Computed values

MgMn22B6 (Fm-3m) / r²SCAN (remark: the magnetic order is undecided) / magnetic moment 3.94 μB per formula unit
NbCo₂Te₃ (P2₁/m, #11) / r2SCAN+rVV10 (remark: other calculations of this phase find no net moment) / magnetic moment 2.46 μB per formula unit